DFT results

formula & symmetry & method & result & observed \\
\hline
NaNbO3 & R3c & DFT-r2SCAN & density 4.55 g/cm³; energy above competing phases -51 meV/atom; cohesive energy 5.94 eV/atom & NaNbO3 (orthorhombic, Pbcm): density 4.55 g/cm³ \\
FeNbBr₆ & C2 & r²SCAN+U & density 4.19 g/cm³; energy above competing phases 24 meV/atom & - \\
Mg₂MnNCl₃ & P3m1 & DFT-r2SCAN & density 2.86 g/cm³; energy above competing phases 102 meV/atom; cohesive energy 3.73 eV/atom & - \\
CaZr₂Zn₆ & P6/mmm & DFT-PBE & density 5.99 g/cm³; energy above competing phases -23 meV/atom; cohesive energy 2.65 eV/atom; states at Fermi level 0.40 per eV per atom & - \\
Fe₃CrO₆ & C2 & r²SCAN+U & density 4.85 g/cm³ & - \\
W₂Be₁₀C₇ & R3m & DFT-r2SCAN & density 6.35 g/cm³; energy above competing phases 46 meV/atom; cohesive energy 5.86 eV/atom; states at Fermi level 0.11 per eV per atom & - \\
BaCoF₄ & Cmc2₁ & r²SCAN+U & density 5.04 g/cm³ & density 4.98 g/cm³ (single crystal) \\
Be₂CdAs₂ & P3̄m1 & DFT-r2SCAN & density 5.53 g/cm³; cohesive energy 3.02 eV/atom; states at Fermi level 0.08 per eV per atom & - \\
BaNi2P4 & Cmce & DFT-r2SCAN & density 5.09 g/cm³; energy above competing phases 24 meV/atom; cohesive energy 4.29 eV/atom; states at Fermi level 0.34 per eV per atom & - \\
AcCuSi & I4₁md & DFT-r2SCAN & density 7.61 g/cm³; energy above competing phases 26 meV/atom; cohesive energy 4.60 eV/atom; states at Fermi level 0.47 per eV per atom & - \\
Cs3V7O16 & Cm & r²SCAN+U & density 3.36 g/cm³ & - \\
MgAl₄O₇ & R3̄ & r²SCAN+rVV10 & density 2.57 g/cm³; energy above competing phases 248 meV/atom; cohesive energy 6.14 eV/atom & MgAl4O7 (spinel, Fd-3m): density 3.63 g/cm³ (synthetic, alumina-rich) \\